Within r²SCAN + spin-orbit coupling, orthorhombic BaSi<sub>2</sub> (remark: The undoped crystal's own electrons and holes change the coefficient by 10 μV/K or more up to 10¹⁸ per cm³ at 900 K, and the second set's often at heavier doping and lower temperature too. Those values hang on the gap, and on giving electrons and holes the same relaxation time. r2SCAN usually makes a gap too narrow. HSE06 gives these bands a gap of 1.28 eV) is found to have an intrinsic conductivity normalised by the relaxation time τ at 600 K of 0.00033 ×10¹⁸ per Ω m s and an intrinsic conductivity normalised by the relaxation time τ at 900 K of 0.017 ×10¹⁸ per Ω m s.
Within HSE06 + spin-orbit coupling, Cu<sub>2</sub>CdGeTeS<sub>3</sub> (space group Cm) is found to have an intrinsic electrical conductivity in the most conductive direction divided by the relaxation time at 600 K of 6e-05 ×10¹⁸ per Ω m s, an intrinsic electrical conductivity in the most conductive direction divided by the relaxation time at 900 K of 0.0055 ×10¹⁸ per Ω m s, an electrical conductivity divided by relaxation time (undoped, second-best conducting axis, 600 K) of 5.1e-05 ×10¹⁸ per Ω m s, an electrical conductivity divided by relaxation time (undoped, second-best conducting axis, 900 K) of 0.0044 ×10¹⁸ per Ω m s, an electrical conductivity divided by relaxation time (undoped, third-best conducting axis, 600 K) of 3.7e-05 ×10¹⁸ per Ω m s and an electrical conductivity divided by relaxation time (undoped, third-best conducting axis, 900 K) of 0.0033 ×10¹⁸ per Ω m s.
Within HSE06 + spin-orbit coupling, Ba<sub>2</sub>GeP<sub>2</sub> (space group P2<sub>1</sub>/c) is found to have an intrinsic electrical conductivity in the most conductive direction divided by the relaxation time at 600 K of 0.0013 ×10¹⁸ per Ω m s, an intrinsic electrical conductivity in the most conductive direction divided by the relaxation time at 900 K of 0.050 ×10¹⁸ per Ω m s, an electrical conductivity divided by relaxation time (undoped, second-best conducting axis, 600 K) of 0.00070 ×10¹⁸ per Ω m s, an electrical conductivity divided by relaxation time (undoped, second-best conducting axis, 900 K) of 0.028 ×10¹⁸ per Ω m s, an electrical conductivity divided by relaxation time (undoped, third-best conducting axis, 600 K) of 0.00053 ×10¹⁸ per Ω m s and an electrical conductivity divided by relaxation time (undoped, third-best conducting axis, 900 K) of 0.017 ×10¹⁸ per Ω m s.
CuInZrSe<sub>2</sub>S (space group Cmcm) was studied in r²SCAN + spin-orbit coupling (remark: The undoped crystal's own electrons and holes change the coefficient by 10 μV/K or more up to 10¹⁸ per cm³ at 600 K and up to 10¹⁹ at 900 K, and the second set's often at heavier doping and lower temperature too. Those values hang on the gap, and on giving electrons and holes the same relaxation time. r2SCAN usually makes a gap too narrow. HSE06 gives these bands a gap of 0.79 eV), where its c-axis electrical conductivity per relaxation time σ/τ of the undoped material at room temperature equals 0.00032 ×10¹⁸ per Ω m s, its c-axis electrical conductivity per relaxation time σ/τ of the undoped material at 600 K equals 0.063 ×10¹⁸ per Ω m s and its c-axis electrical conductivity per relaxation time σ/τ of the undoped material at 900 K equals 0.47 ×10¹⁸ per Ω m s.
CoIn<sub>3</sub> (space group P4<sub>2</sub>/mnm) was studied in r²SCAN + spin-orbit coupling (remark: The undoped crystal's own electrons and holes change the coefficient by 10 μV/K or more up to 10²¹ per cm³ at 300 K, up to 10²¹ at 600 K and up to 10²¹ at 900 K, and the second set's often at heavier doping and lower temperature too. Those values, of which some even have their sign reversed, hang on the overlap, and on giving electrons and holes the same relaxation time), where its intrinsic conductivity normalised by the relaxation time τ at room temperature equals 98 ×10¹⁸ per Ω m s, its intrinsic conductivity normalised by the relaxation time τ at 600 K equals 99 ×10¹⁸ per Ω m s and its intrinsic conductivity normalised by the relaxation time τ at 900 K equals 100 ×10¹⁸ per Ω m s.
Within r²SCAN + spin-orbit coupling, Ba<sub>4</sub>Bi<sub>2</sub>O (space group P2<sub>1</sub>/m) (remark: The undoped crystal's own electrons and holes change the coefficient by 10 μV/K or more up to 10¹⁸ per cm³ at 600 K and up to 10¹⁹ at 900 K, and the second set's often at heavier doping and lower temperature too. Those values hang on the gap, and on giving electrons and holes the same relaxation time. r2SCAN usually makes a gap too narrow. HSE06 gives these bands a gap of 0.61 eV) is found to have an intrinsic electrical conductivity in the most conductive direction divided by the relaxation time at room temperature of 7.6e-06 ×10¹⁸ per Ω m s, an intrinsic electrical conductivity in the most conductive direction divided by the relaxation time at 600 K of 0.0092 ×10¹⁸ per Ω m s, an intrinsic electrical conductivity in the most conductive direction divided by the relaxation time at 900 K of 0.13 ×10¹⁸ per Ω m s, an electrical conductivity divided by relaxation time (undoped, second-best conducting axis, 300 K) of 6.1e-06 ×10¹⁸ per Ω m s, an electrical conductivity divided by relaxation time (undoped, second-best conducting axis, 600 K) of 0.0090 ×10¹⁸ per Ω m s and an electrical conductivity divided by relaxation time (undoped, second-best conducting axis, 900 K) of 0.12 ×10¹⁸ per Ω m s.
IrSbP (space group P2<sub>1</sub>/c) was studied in HSE06 + spin-orbit coupling, where its intrinsic electrical conductivity in the most conductive direction divided by the relaxation time at 900 K equals 0.0054 ×10¹⁸ per Ω m s, its electrical conductivity divided by relaxation time (undoped, second-best conducting axis, 900 K) equals 0.0028 ×10¹⁸ per Ω m s and its electrical conductivity divided by relaxation time (undoped, third-best conducting axis, 900 K) equals 0.0021 ×10¹⁸ per Ω m s.
1T-HfTe2 (space group P-3m1) was studied in r²SCAN + spin-orbit coupling (remark: The undoped crystal's own electrons and holes change the coefficient by 10 μV/K or more up to 10²⁰ per cm³ at 300 K, up to 10²⁰ at 600 K and up to 10²¹ at 900 K, and the second set's often at heavier doping and lower temperature too. Those values, of which some even have their sign reversed, hang on the overlap, and on giving electrons and holes the same relaxation time. r2SCAN can close a real gap. HSE06 gives these bands no gap), where its intrinsic conductivity normalised by the relaxation time τ at room temperature equals 54 ×10¹⁸ per Ω m s, its intrinsic conductivity normalised by the relaxation time τ at 600 K equals 58 ×10¹⁸ per Ω m s and its intrinsic conductivity normalised by the relaxation time τ at 900 K equals 63 ×10¹⁸ per Ω m s.
ordered Mg<sub>0.2</sub>Cd<sub>0.8</sub>O (space group I4/m) was studied in HSE06 + spin-orbit coupling, where its intrinsic conductivity normalised by the relaxation time τ at 900 K equals 0.0043 ×10¹⁸ per Ω m s.
Within r²SCAN + spin-orbit coupling, SbSBr (space group Pnma) is found to have an intrinsic conductivity normalised by the relaxation time τ at 900 K of 0.00011 ×10¹⁸ per Ω m s.
TeSe<sub>2</sub> (space group P-3m1) was studied in HSE06 + spin-orbit coupling, where its intrinsic conductivity normalised by the relaxation time τ at room temperature equals 0.055 ×10¹⁸ per Ω m s, its intrinsic conductivity normalised by the relaxation time τ at 600 K equals 0.77 ×10¹⁸ per Ω m s and its intrinsic conductivity normalised by the relaxation time τ at 900 K equals 2.4 ×10¹⁸ per Ω m s.
Within HSE06 + spin-orbit coupling, Ba<sub>3</sub>ZnON<sub>2</sub> (space group P4/mmm) is found to have a conductivity-to-relaxation-time ratio (undoped, a direction, 600 K) of 5.2e-05 ×10¹⁸ per Ω m s, a conductivity-to-relaxation-time ratio (undoped, a direction, 900 K) of 0.0058 ×10¹⁸ per Ω m s, a c-axis electrical conductivity per relaxation time σ/τ of the undoped material at 600 K of 7.6e-05 ×10¹⁸ per Ω m s and a c-axis electrical conductivity per relaxation time σ/τ of the undoped material at 900 K of 0.0079 ×10¹⁸ per Ω m s.
Within r²SCAN + spin-orbit coupling, BaLa<sub>2</sub>ZnS<sub>5</sub> (space group I4/mcm) is found to have a conductivity-to-relaxation-time ratio (undoped, a direction, 900 K) of 6.8e-05 ×10¹⁸ per Ω m s and a c-axis electrical conductivity per relaxation time σ/τ of the undoped material at 900 K of 3.4e-05 ×10¹⁸ per Ω m s.
Within r²SCAN + spin-orbit coupling, BaPd (space group Cmcm) (remark: The undoped crystal's own electrons and holes change the coefficient by 10 μV/K or more up to 10²⁰ per cm³ at 300 K, up to 10²¹ at 600 K and up to 10²¹ at 900 K, and the second set's often at heavier doping and lower temperature too. Those values hang on the overlap, and on giving electrons and holes the same relaxation time) is found to have a conductivity-to-relaxation-time ratio (undoped, a direction, 300 K) of 30 ×10¹⁸ per Ω m s, a conductivity-to-relaxation-time ratio (undoped, a direction, 600 K) of 38 ×10¹⁸ per Ω m s, a conductivity-to-relaxation-time ratio (undoped, a direction, 900 K) of 50 ×10¹⁸ per Ω m s, an undoped conductivity σ along lattice vector b divided by scattering time τ at room temperature of 37 ×10¹⁸ per Ω m s, an undoped conductivity σ along lattice vector b divided by scattering time τ at 600 K of 42 ×10¹⁸ per Ω m s and an undoped conductivity σ along lattice vector b divided by scattering time τ at 900 K of 50 ×10¹⁸ per Ω m s.
Within r²SCAN + spin-orbit coupling, ScSbSe<sub>3</sub> (space group P2<sub>1</sub>/m) (remark: The undoped crystal's own electrons and holes change the coefficient by 10 μV/K or more up to 10¹⁸ per cm³ at 900 K, and the second set's often at heavier doping and lower temperature too. Those values hang on the gap, and on giving electrons and holes the same relaxation time. r2SCAN usually makes a gap too narrow. HSE06 gives these bands a gap of 1.08 eV) is found to have an intrinsic electrical conductivity in the most conductive direction divided by the relaxation time at 600 K of 0.0042 ×10¹⁸ per Ω m s, an intrinsic electrical conductivity in the most conductive direction divided by the relaxation time at 900 K of 0.086 ×10¹⁸ per Ω m s, an electrical conductivity divided by relaxation time (undoped, second-best conducting axis, 600 K) of 0.0039 ×10¹⁸ per Ω m s, an electrical conductivity divided by relaxation time (undoped, second-best conducting axis, 900 K) of 0.073 ×10¹⁸ per Ω m s, an electrical conductivity divided by relaxation time (undoped, third-best conducting axis, 600 K) of 0.0018 ×10¹⁸ per Ω m s and an electrical conductivity divided by relaxation time (undoped, third-best conducting axis, 900 K) of 0.032 ×10¹⁸ per Ω m s.
NdPdBi (space group F-43m) was studied in r²SCAN + spin-orbit coupling (remark: The undoped crystal's own electrons and holes change the coefficient by 10 μV/K or more up to 10¹⁹ per cm³ at 300 K, up to 10¹⁹ at 600 K and up to 10²⁰ at 900 K, and the second set's often at heavier doping and lower temperature too. Those values, of which some even have their sign reversed, hang on the gap, and on giving electrons and holes the same relaxation time. In the DFT code and without spin-orbit coupling, HSE06 gives these bands a gap of 0.35 eV), where its intrinsic conductivity normalised by the relaxation time τ at room temperature equals 0.34 ×10¹⁸ per Ω m s, its intrinsic conductivity normalised by the relaxation time τ at 600 K equals 2.6 ×10¹⁸ per Ω m s and its intrinsic conductivity normalised by the relaxation time τ at 900 K equals 6.2 ×10¹⁸ per Ω m s.
Within r²SCAN + spin-orbit coupling, SrSb<sub>2</sub> (space group P2<sub>1</sub>/m) (remark: The undoped crystal's own electrons and holes change the coefficient by 10 μV/K or more up to 10¹⁹ per cm³ at 300 K, up to 10²⁰ at 600 K and up to 10²⁰ at 900 K, and the second set's often at heavier doping and lower temperature too. Those values, of which some even have their sign reversed, hang on the gap, and on giving electrons and holes the same relaxation time. r2SCAN usually makes a gap too narrow. HSE06 gives these bands a gap of 0.07 eV) is found to have an intrinsic electrical conductivity in the most conductive direction divided by the relaxation time at room temperature of 2.2 ×10¹⁸ per Ω m s, an intrinsic electrical conductivity in the most conductive direction divided by the relaxation time at 600 K of 9.6 ×10¹⁸ per Ω m s, an intrinsic electrical conductivity in the most conductive direction divided by the relaxation time at 900 K of 21 ×10¹⁸ per Ω m s, an electrical conductivity divided by relaxation time (undoped, second-best conducting axis, 300 K) of 1.6 ×10¹⁸ per Ω m s, an electrical conductivity divided by relaxation time (undoped, second-best conducting axis, 600 K) of 8.0 ×10¹⁸ per Ω m s and an electrical conductivity divided by relaxation time (undoped, second-best conducting axis, 900 K) of 17 ×10¹⁸ per Ω m s.
ordered CdTe<sub>0.5</sub>Se<sub>0.25</sub>S<sub>0.25</sub> (space group I-42m) was studied in HSE06 + spin-orbit coupling, where its intrinsic conductivity normalised by the relaxation time τ at 600 K equals 3.2e-05 ×10¹⁸ per Ω m s and its intrinsic conductivity normalised by the relaxation time τ at 900 K equals 0.0028 ×10¹⁸ per Ω m s.
Within HSE06 + spin-orbit coupling, AlGeTe<sub>3</sub> (space group P-31m) is found to have a conductivity-to-relaxation-time ratio (undoped, a direction, 900 K) of 0.0022 ×10¹⁸ per Ω m s and a c-axis electrical conductivity per relaxation time σ/τ of the undoped material at 900 K of 0.00095 ×10¹⁸ per Ω m s.
HfZr<sub>2</sub>N<sub>4</sub> (space group Cmcm) was studied in r²SCAN + spin-orbit coupling (remark: The undoped crystal's own electrons and holes change the coefficient by 10 μV/K or more up to 10¹⁸ per cm³ at 300 K, up to 10¹⁹ at 600 K and up to 10²⁰ at 900 K, and the second set's often at heavier doping and lower temperature too. Those values, of which some even have their sign reversed, hang on the gap, and on giving electrons and holes the same relaxation time. r2SCAN usually makes a gap too narrow. HSE06 gives these bands a gap of 0.71 eV), where its conductivity-to-relaxation-time ratio (undoped, a direction, 300 K) equals 0.012 ×10¹⁸ per Ω m s, its conductivity-to-relaxation-time ratio (undoped, a direction, 600 K) equals 0.45 ×10¹⁸ per Ω m s, its conductivity-to-relaxation-time ratio (undoped, a direction, 900 K) equals 2.0 ×10¹⁸ per Ω m s, its undoped conductivity σ along lattice vector b divided by scattering time τ at room temperature equals 0.010 ×10¹⁸ per Ω m s, its undoped conductivity σ along lattice vector b divided by scattering time τ at 600 K equals 0.31 ×10¹⁸ per Ω m s and its undoped conductivity σ along lattice vector b divided by scattering time τ at 900 K equals 1.2 ×10¹⁸ per Ω m s.
Within r²SCAN + spin-orbit coupling, Zr<sub>2</sub>N<sub>2</sub>Se (space group P6<sub>3</sub>/mmc) (remark: The undoped crystal's own electrons and holes change the coefficient by 10 μV/K or more up to 10¹⁸ per cm³ at 600 K and up to 10¹⁹ at 900 K, and the second set's often at heavier doping and lower temperature too. Those values hang on the gap, and on giving electrons and holes the same relaxation time. r2SCAN usually makes a gap too narrow) is found to have an intrinsic conductivity normalised by the relaxation time τ at room temperature of 4.4e-06 ×10¹⁸ per Ω m s, an intrinsic conductivity normalised by the relaxation time τ at 600 K of 0.0076 ×10¹⁸ per Ω m s and an intrinsic conductivity normalised by the relaxation time τ at 900 K of 0.12 ×10¹⁸ per Ω m s.
CuGaTe<sub>2</sub> (space group R3m) was studied in r²SCAN + spin-orbit coupling (remark: The undoped crystal's own electrons and holes change the coefficient by 10 μV/K or more up to 10²⁰ per cm³ at 300 K, up to 10²¹ at 600 K and up to 10²¹ at 900 K, and the second set's often at heavier doping and lower temperature too. Those values, of which some even have their sign reversed, hang on the overlap, and on giving electrons and holes the same relaxation time. r2SCAN can close a real gap. HSE06 gives these bands no gap), where its intrinsic conductivity normalised by the relaxation time τ at room temperature equals 34 ×10¹⁸ per Ω m s, its intrinsic conductivity normalised by the relaxation time τ at 600 K equals 39 ×10¹⁸ per Ω m s and its intrinsic conductivity normalised by the relaxation time τ at 900 K equals 45 ×10¹⁸ per Ω m s.
Within r²SCAN + spin-orbit coupling, ordered CdSn<sub>0.5</sub>Ge<sub>0.5</sub>P<sub>2</sub> (space group I-4) (remark: The undoped crystal's own electrons and holes change the coefficient by 10 μV/K or more up to 10¹⁸ per cm³ at 900 K, and the second set's often at heavier doping and lower temperature too. Those values hang on the gap, and on giving electrons and holes the same relaxation time. r2SCAN usually makes a gap too narrow. HSE06 gives these bands a gap of 1.44 eV) is found to have a conductivity-to-relaxation-time ratio (undoped, a direction, 600 K) of 0.00017 ×10¹⁸ per Ω m s, a conductivity-to-relaxation-time ratio (undoped, a direction, 900 K) of 0.0093 ×10¹⁸ per Ω m s, a c-axis electrical conductivity per relaxation time σ/τ of the undoped material at 600 K of 0.00019 ×10¹⁸ per Ω m s and a c-axis electrical conductivity per relaxation time σ/τ of the undoped material at 900 K of 0.0099 ×10¹⁸ per Ω m s.
CuAuAl2Te4 (space group I-4) was studied in r²SCAN + spin-orbit coupling, where its intrinsic conductivity normalised by the relaxation time τ at 600 K equals 3.8e-05 ×10¹⁸ per Ω m s and its intrinsic conductivity normalised by the relaxation time τ at 900 K equals 0.0033 ×10¹⁸ per Ω m s.
Within r²SCAN + spin-orbit coupling, NaAuO<sub>2</sub> (space group Cmcm) is found to have an intrinsic conductivity normalised by the relaxation time τ at 900 K of 0.0012 ×10¹⁸ per Ω m s.
Ca<sub>5</sub>Sb<sub>3</sub>F (space group I4/mcm) was studied in r²SCAN + spin-orbit coupling (remark: The undoped crystal's own electrons and holes change the coefficient by 10 μV/K or more up to 10¹⁹ per cm³ at 900 K, and the second set's often at heavier doping and lower temperature too. Those values hang on the gap, and on giving electrons and holes the same relaxation time. r2SCAN usually makes a gap too narrow. HSE06 gives these bands a gap of 0.81 eV), where its intrinsic conductivity normalised by the relaxation time τ at 600 K equals 0.011 ×10¹⁸ per Ω m s and its intrinsic conductivity normalised by the relaxation time τ at 900 K equals 0.16 ×10¹⁸ per Ω m s.
DyCuW2O8 (space group P-1) was studied in r²SCAN + spin-orbit coupling (remark: The undoped crystal's own electrons and holes change the coefficient by 10 μV/K or more up to 10¹⁸ per cm³ at 900 K, and the second set's often at heavier doping and lower temperature too. Those values hang on the gap, and on giving electrons and holes the same relaxation time. r2SCAN usually makes a gap too narrow. In the DFT code and without spin-orbit coupling, HSE06 gives these bands a gap of 2.37 eV), where its intrinsic electrical conductivity in the most conductive direction divided by the relaxation time at 600 K equals 5.6e-05 ×10¹⁸ per Ω m s, its intrinsic electrical conductivity in the most conductive direction divided by the relaxation time at 900 K equals 0.0056 ×10¹⁸ per Ω m s, its electrical conductivity divided by relaxation time (undoped, second-best conducting axis, 600 K) equals 3.4e-05 ×10¹⁸ per Ω m s, its electrical conductivity divided by relaxation time (undoped, second-best conducting axis, 900 K) equals 0.0033 ×10¹⁸ per Ω m s, its electrical conductivity divided by relaxation time (undoped, third-best conducting axis, 600 K) equals 2e-05 ×10¹⁸ per Ω m s and its electrical conductivity divided by relaxation time (undoped, third-best conducting axis, 900 K) equals 0.0021 ×10¹⁸ per Ω m s.
Within r²SCAN + spin-orbit coupling, rutile PtO<sub>2</sub> (space group P4<sub>2</sub>/mnm) (remark: The undoped crystal's own electrons and holes change the coefficient by 10 μV/K or more up to 10²¹ per cm³ at 300 K, up to 10²¹ at 600 K and up to 10²¹ at 900 K, and the second set's often at heavier doping and lower temperature too. Those values, of which some even have their sign reversed, hang on the overlap, and on giving electrons and holes the same relaxation time. r2SCAN can close a real gap. HSE06 gives these bands a gap of 0.74 eV) is found to have a conductivity-to-relaxation-time ratio (undoped, a direction, 300 K) of 49 ×10¹⁸ per Ω m s, a conductivity-to-relaxation-time ratio (undoped, a direction, 600 K) of 54 ×10¹⁸ per Ω m s, a conductivity-to-relaxation-time ratio (undoped, a direction, 900 K) of 65 ×10¹⁸ per Ω m s, a c-axis electrical conductivity per relaxation time σ/τ of the undoped material at room temperature of 42 ×10¹⁸ per Ω m s, a c-axis electrical conductivity per relaxation time σ/τ of the undoped material at 600 K of 50 ×10¹⁸ per Ω m s and a c-axis electrical conductivity per relaxation time σ/τ of the undoped material at 900 K of 66 ×10¹⁸ per Ω m s.
SrGaAlTe<sub>4</sub> (space group P4/nbm) was studied in r²SCAN + spin-orbit coupling (remark: The undoped crystal's own electrons and holes change the coefficient by 10 μV/K or more up to 10¹⁸ per cm³ at 900 K, and the second set's often at heavier doping and lower temperature too. Those values hang on the gap, and on giving electrons and holes the same relaxation time. r2SCAN usually makes a gap too narrow. HSE06 gives these bands a gap of 1.33 eV), where its conductivity-to-relaxation-time ratio (undoped, a direction, 600 K) equals 0.00018 ×10¹⁸ per Ω m s, its conductivity-to-relaxation-time ratio (undoped, a direction, 900 K) equals 0.0097 ×10¹⁸ per Ω m s, its c-axis electrical conductivity per relaxation time σ/τ of the undoped material at 600 K equals 0.00025 ×10¹⁸ per Ω m s and its c-axis electrical conductivity per relaxation time σ/τ of the undoped material at 900 K equals 0.013 ×10¹⁸ per Ω m s.
ordered Ba<sub>0.5</sub>Sr<sub>0.5</sub>TiN<sub>2</sub> (space group P4mm) was studied in HSE06 + spin-orbit coupling, where its conductivity-to-relaxation-time ratio (undoped, a direction, 900 K) equals 0.00028 ×10¹⁸ per Ω m s.
ZrTe<sub>3</sub> (space group P2<sub>1</sub>/m) was studied in r²SCAN + spin-orbit coupling (remark: The undoped crystal's own electrons and holes change the coefficient by 10 μV/K or more up to 10²¹ per cm³ at 300 K, up to 10²¹ at 600 K and up to 10²¹ at 900 K, and the second set's often at heavier doping and lower temperature too. Those values, of which some even have their sign reversed, hang on the overlap, and on giving electrons and holes the same relaxation time. r2SCAN can close a real gap. HSE06 gives these bands no gap), where its electrical conductivity divided by relaxation time (undoped, third-best conducting axis, 300 K) equals 9.9 ×10¹⁸ per Ω m s, its electrical conductivity divided by relaxation time (undoped, third-best conducting axis, 600 K) equals 10 ×10¹⁸ per Ω m s and its electrical conductivity divided by relaxation time (undoped, third-best conducting axis, 900 K) equals 10 ×10¹⁸ per Ω m s.
Within r²SCAN + spin-orbit coupling, C6H4N10S2Zn (space group C2/c) (remark: The undoped crystal's own electrons and holes change the coefficient by 10 μV/K or more up to 10¹⁸ per cm³ at 900 K, and the second set's often at heavier doping and lower temperature too. Those values hang on the gap, and on giving electrons and holes the same relaxation time. r2SCAN usually makes a gap too narrow. HSE06 gives these bands a gap of 2.39 eV; The holes are so heavy that they may hop rather than move in bands, which the calculation assumes) is found to have an intrinsic electrical conductivity in the most conductive direction divided by the relaxation time at 900 K of 0.00078 ×10¹⁸ per Ω m s and an electrical conductivity divided by relaxation time (undoped, second-best conducting axis, 900 K) of 0.00045 ×10¹⁸ per Ω m s.